Calculated properties

According to DFT (r2SCAN), BCa$_{2}$N$_{2}$ in R$\bar{3}$m, rhombohedral has a unit cell volume (hexagonal axes) of 313.4 Å³ and a number of atoms in the cell of 15. According to DFT (r2SCAN), MnNb$_{2}$Ni$_{3}$ in P6$_{3}$/mmc, hexagonal has a unit cell volume of 158.6 Å³ and a number of formula units Z of 2. At the hybrid DFT (HSE06) level, CoPtSi$_{4}$ in R$\bar{3}$m, rhombohedral shows a unit cell volume (hexagonal axes, Z = 3) of 251.7 Å³ and a volume per atom of 13.99 Å³. At the DFT (r2SCAN) level, CuLaPt in P6$_{3}$/mmc, hexagonal shows a unit cell volume of 129.2 Å³ and a number of atoms in the cell of 6. At the MS2 level, Nb$_{2}$PdSi$_{4}$Zr in Pm, monoclinic shows a unit cell volume of 127.9 Å³ and a number of atoms in the cell of 8. According to DFT (r2SCAN), In$_{2}$LiTi$_{2}$W in P4/mmm, tetragonal has a unit cell volume (6 atoms) of 106.4 Å³ and a volume per atom of 17.74 Å³. At the r2SCAN0 level, Ca7La2SmLuO9 in Cmmm shows a unit cell volume (80 atoms) of 1286 Å³ and a volume per atom of 16.07 Å³. At the PBE+D3(BJ) level, InSbSe3 in R3m shows a unit cell volume (hexagonal axes, 15 atoms) of 385.6 Å³.